In3Ag5 (Amm2); HSE03; cell volume (Z = 2) 314.4 Å³
ordered GeSb$_{0.5}$As$_{1.5}$ (Pbam, no. 55); r2SCAN meta-GGA; cell volume (24 atoms) 636.7 Å³
Y$_{8}$C$_{12}$N$_{2}$(N$_{2}$)$_{7}$(CN$_{2}$)$_{12}$ (P3, no. 143); r²SCAN+rVV10; cell volume (Z = 1) 1110 Å³; volume per atom 15.41 Å³
CdGePAs (Cc); r2SCAN meta-GGA; cell volume 381.2 Å³; number of atoms in the cell 16
rhombohedral nickel carbide; r2SCAN meta-GGA; cell volume (hexagonal axes, Z = 6) 230.9 Å³; volume per atom 9.622 Å³
palladium monogermanide (PdGe) (P6$_{3}$/mmc, no. 194); HSE06 hybrid DFT; cell volume 66.86 Å³; number of formula units Z 2
ordered Zr$_{0.5}$Ti$_{0.5}$C (P4/mmm, no. 123); DFT (PBEsol); cell volume (4 atoms) 45.74 Å³; volume per atom 11.43 Å³
TaNbInB (P-3m1); MACE-MPA-0 (machine-learned potential); cell volume (Z = 2) 132.3 Å³
rhodium sesquioxide (Rh$_{2}$O$_{3}$) (R$\bar{3}$c, no. 167); r2SCAN meta-GGA; cell volume (hexagonal axes) 317.4 Å³; number of atoms in the cell 30
NiCu3Al6 (P3m1); r2SCAN meta-GGA; cell volume (10 atoms) 142.4 Å³
BaPb$_{2}$SnBr$_{8}$ (P2/m, no. 10); r²SCAN+rVV10; cell volume 445.7 Å³; number of formula units Z 1; volume per atom 37.14 Å³
MoGa$_{2}$Si (P4/mmm, no. 123); r2SCAN meta-GGA; cell volume (Z = 2) 118.9 Å³
MgGa$_{2}$SnAs$_{4}$ (I$\bar{4}$2m, no. 121); B1WC; cell volume 393.2 Å³; number of atoms in the cell 16
chromous chloride (CrCl$_{2}$) (Pnnm, no. 58); revPBE+D3 (remark: D3 may have made this false); cell volume 124.9 Å³; number of atoms in the cell 6
R-phase nickel titanium (P$\bar{3}$, no. 147); r2SCAN meta-GGA; cell volume 239.9 Å³; number of atoms in the cell 18
CSi$_{2}$O$_{6}$ (C2, no. 5); MACE-MPA-0+D3(BJ) (machine-learned potential); cell volume (Z = 2) 188.2 Å³; volume per atom 10.46 Å³
Ni2B (Pnma); r2SCAN meta-GGA; cell volume 104.0 Å³; number of formula units Z 4; volume per atom 8.663 Å³
YNi$_{2}$GeP (I4mm, no. 107); r2SCAN meta-GGA; cell volume (Z = 2) 148.8 Å³
claudetite (As2O3) (P21/c); HSE06 hybrid DFT; cell volume (Z = 4) 365.2 Å³
Nb2Ta (C2/m); DFT (PBEsol) (remark: doubtful: it relaxed to a cell whose proportions differ from the given one's by over 8%); cell volume (6 atoms) 105.3 Å³
Pt$_{2}$Pd$_{3}$Cu (P4/mmm, no. 123); r2SCAN meta-GGA; cell volume 86.78 Å³; number of formula units Z 1
K8GaNbO8 (C2/m); DFT-LDA (remark: doubtful: it relaxed to a cell whose proportions differ from the given one's by over 8%); cell volume 637.7 Å³; number of atoms in the cell 36; volume per atom 17.71 Å³
BaSr$_{2}$Lu$_{4}$O$_{9}$ (R3, no. 146); HSE06 hybrid DFT; cell volume (hexagonal axes) 755.0 Å³; number of atoms in the cell 48
CrMnP2 (Pmn21); DFT (PBEsol); cell volume (8 atoms) 91.93 Å³
Ga$_{3}$Al$_{2}$P$_{4}$Sb (C2, no. 5); DFT (PBEsol); cell volume 435.7 Å³; number of formula units Z 2
VP$_{2}$O$_{7}$ (P2$_{1}$, no. 4); r2SCAN meta-GGA; cell volume (Z = 2) 251.4 Å³
CaIn$_{2}$PbIBr$_{5}$ (P1, no. 1); HSE06 hybrid DFT; cell volume 389.5 Å³; number of atoms in the cell 10
SiSe2 (P21/c); rev-vdW-DF2; cell volume (Z = 4) 317.4 Å³
In$_{3}$Al$_{2}$PAs$_{4}$ (Imm2, no. 44); r²SCAN+D3(BJ); cell volume 503.4 Å³; number of formula units Z 2; volume per atom 25.17 Å³
MgTi$_{2}$TaO$_{6}$ (R3, no. 146); PET-OMat-S (machine-learned potential); cell volume (hexagonal axes, 30 atoms) 327.9 Å³; volume per atom 10.93 Å³
ordered Ba$_{0.2}$Sr$_{0.8}$S (Immm, no. 71); r²SCAN+rVV10; cell volume (20 atoms) 566.6 Å³
BaPdPt$_{2}$O$_{6}$ (Cmmm, no. 65); DFT (PBEsol); cell volume 256.6 Å³; number of atoms in the cell 20